Computed values

| Crystal | Functional | γ$_{int}$ [J m⁻²] |
|---|---|---|
| Tl/CdS(000$\bar{1}$) Schottky junction | r2SCAN meta-GGA | 0.161 |
| NiGe/AlSb(001) Schottky junction | r2SCAN meta-GGA | 0.827 |
| Ba/ZnO(000$\bar{1}$) Schottky junction | r2SCAN meta-GGA | -3.22 |
| ZrRu2 on 4H-SiC(000-1) | r2SCAN meta-GGA | 0.88 |
| MoNi$_3$/GaAs(110) Schottky junction | r2SCAN meta-GGA | 0.97 |
| FeB$_4$/InAlP$_2$(001) Schottky junction | r2SCAN meta-GGA | 1.77 |
| WSi$_2$/Si(111) Schottky junction, with Mo segregation | r2SCAN meta-GGA | 1.38 |
| Mo/AlGaN$_2$(10$\bar{1}$0) Schottky junction | r2SCAN meta-GGA | 1.93 |